CaEuTe₂ in R3̄m, rhombohedral was studied in r²SCAN+rVV10, where its cell volume (hexagonal axes, Z = 3) equals 399.8 Å³. Within PET-OMat-S+D3(BJ) (machine-learned potential), InSbSTe₂ in R3m, rhombohedral is found to have a cell volume (hexagonal axes, 15 atoms) of 425.5 Å³ and a volume per atom of 28.37 Å³. Within r²SCAN, Gd₁₆O₂₃ in P1, triclinic is found to have a cell volume (39 atoms) of 631.4 Å³. Within r²SCAN, Sr₃ZnRhO₆ in R3̄c, rhombohedral is found to have a cell volume (hexagonal axes, Z = 6) of 886.4 Å³. SrPbSb₂ in P4/mmm, tetragonal was studied in optB86b-vdW, where its cell volume equals 119.2 Å³ and its number of formula units Z equals 1. Sc₂MoO₆ in P2/c, monoclinic was studied in r²SCAN, where its cell volume (36 atoms) equals 389.5 Å³ and its volume per atom equals 10.82 Å³. Sc₂InGaN₄ in Cmmm, orthorhombic was studied in r²SCAN, where its cell volume equals 181.3 Å³ and its number of formula units Z equals 2. Within r²SCAN, ZrMoC₂ in R3̄m, rhombohedral is found to have a cell volume (hexagonal axes, Z = 6) of 277.9 Å³.